Within r²SCAN, Hf2ZrTiN2 (Amm2) is found to have a cell volume (12 atoms) of 177.4 Å³.
Within r²SCAN, LaAl (Cmcm) is found to have a unit cell volume of 425.0 Å³ and a number of formula units Z of 8.
Ga2AlPSb2 (P3m1) was studied in PET-MAD-S 1.6 (machine-learned potential), where its volume of the unit cell equals 156.9 Å³ and its number of atoms in the cell equals 6.
Within GGA-PBEsol, Cr2As (P4/nmm) (remark: doubtful) is found to have a unit cell volume (6 atoms) of 76.17 Å³ and a volume per atom of 12.69 Å³.
PtGe4 (P4/nbm) was studied in PET-MAD-S 1.6 (machine-learned potential), where its cell volume equals 178.8 Å³ and its number of formula units Z equals 2.
Ni3CuPt2 (C2/m) was studied in SevenNet-0 (machine-learned potential), where its unit cell volume (Z = 2) equals 154.0 Å³ and its volume per atom equals 12.83 Å³.
Al2SnO5 (Cmcm) was studied in GGA-PBEsol, where its unit-cell volume (32 atoms) equals 352.8 Å³ and its volume per atom equals 11.02 Å³.
Within PET-OMAD-S (machine-learned potential), In2AlPAs2 (Pm) is found to have a cell volume V (Z = 2) of 305.2 Å³.
NiTaN2 (C2/m) was studied in r²SCAN, where its volume of the unit cell equals 195.4 Å³ and its number of formula units Z equals 4.
Within r2SCAN+D3(BJ), BaCl2 (P-3m1) is found to have a volume of the conventional unit cell (3 atoms) of 105.4 Å³ and a volume per atom of 35.15 Å³.
Within r²SCAN, K5AgTe3 (P-62m) is found to have a cell volume V (Z = 1) of 395.3 Å³.
InGaSb2 (P3m1) was studied in GGA-PBEsol, where its unit cell volume (4 atoms) equals 126.3 Å³.